Simulation summary

We ran r²SCAN+rVV10 on Rb4Li2CdTe4 [Amm2] and found that its density is 3.99 g/cm3 and its E_coh per atom is 2.70 eV atom⁻¹.

We ran r²SCAN on lithium zinc phosphate [Pna21] and found that its density is 3.37 g/cm3, its signed distance to the hull of all other phases (positive above) is -21 meV per atom and its E_coh per atom is 4.88 eV atom⁻¹.

We ran r²SCAN on La2ZrS5 [Pbam] and found that its density is 4.78 g/cm3, its signed distance to the hull of all other phases (positive above) is 38 meV per atom and its E_coh per atom is 5.80 eV atom⁻¹. When La2ZrS5 (Pnma) is measured, the density is 5.05 g/cm³.

When Gd2Y4O9 [C2/m] is calculated with PBE, the density is 6.33 g/cm3, the signed distance to the hull of all other phases (positive above) is 45 meV per atom and the E_coh per atom is 6.98 eV atom⁻¹.